compound	symmetry	method	m.p. (universal ML force field) [K]	melting enthalpy ΔHm from a foundation-model potential [kJ/mol]	relative volume change upon melting from a universal machine-learning interatomic potential [%]
In1 Y3	P6₃/mmc, No. 194	PET-OMat, by thermodynamic integration	1057	38.4	4.8